First-principles data

Co3Ga2 (#139) was studied in r²SCAN+rVV10, where its cell volume (10 atoms) equals 115.4 Å³ and its volume per atom equals 11.54 Å³.

Within r2SCAN meta-GGA, LaCoGa3 (I4mm) is found to have a cell volume (10 atoms) of 187.4 Å³.

Sr2MgSb2 (Cmc21) was studied in r2SCAN meta-GGA, where its volume of the conventional unit cell equals 686.1 Å³ and its number of formula units Z equals 4.

Ga2InBP4 (Pm) was studied in GFN1-xTB (tight binding), where its volume of the unit cell equals 164.2 Å³, its number of formula units Z equals 1 and its volume per atom equals 20.52 Å³.

Ce3CoSn (#221) was studied in r2SCAN meta-GGA (remark: doubtful), where its cell volume V (Z = 1) equals 135.9 Å³ and its volume per atom equals 27.18 Å³.

Within r²SCAN+rVV10, Be4AsPI2 (I-42m) is found to have a cell volume V of 319.8 Å³ and a number of atoms in the cell of 16.

CdSO4 (I-4) was studied in r2SCAN meta-GGA, where its unit cell volume (Z = 2) equals 175.3 Å³ and its volume per atom equals 14.61 Å³.

Sn3GeO8 (C222) was studied in DFT (PBEsol), where its unit-cell volume equals 310.4 Å³ and its number of formula units Z equals 2.

Within r2SCAN meta-GGA, Ca5Y3Se8 (#166) is found to have a unit-cell volume (hexagonal axes, Z = 3) of 1200 Å³.

Within PBE+D3(BJ), InBNAs (#187) is found to have a conventional cell volume (Z = 1) of 71.88 Å³.

Within DFT (PBEsol), GaAl5N6 (#187) is found to have a unit cell volume of 120.1 Å³, a number of atoms in the cell of 12 and a volume per atom of 10.01 Å³.

Within DFT (PBEsol), Zr3GeO8 (#121) is found to have a unit cell volume of 261.0 Å³ and a number of formula units Z of 2.

Within DFT (PBEsol), AgCo4 (I4/m) is found to have a unit-cell volume (Z = 2) of 116.3 Å³ and a volume per atom of 11.63 Å³.

CsNiCl3 (P63/mmc) was studied in MACE-MPA-0+D3(BJ) (machine-learned potential), where its cell volume V equals 267.6 Å³ and its number of atoms in the cell equals 10.

Lu2O2(SeO4) (#15) was studied in HSE06 hybrid DFT, where its conventional cell volume equals 429.1 Å³, its number of formula units Z equals 4 and its volume per atom equals 11.92 Å³.

beta-Ba(OH)2 was studied in r²SCAN+rVV10, where its cell volume V (Z = 8) equals 486.0 Å³.